Calculated properties

Q: What does r2SCAN meta-GGA give for Nb6IrSn (Pm-3, No. 200)?
A: The magnetic moment is 0.00 μB/formula unit.

Task: estimate the r2SCAN+rVV10 result for K3Ce3GeSe8 (R-3m, No. 166).
Answer: magnetic moment 1.00 μB/formula unit

Q: What does HSEsol give for CdZnPN3 (P2_1, No. 4)?
A: The magnetic moment is 0.00 μB/formula unit.

Task: estimate the r2SCAN+rVV10 result for TiBe12 (I4/mmm).
Answer: magnetic moment 0.00 μB/formula unit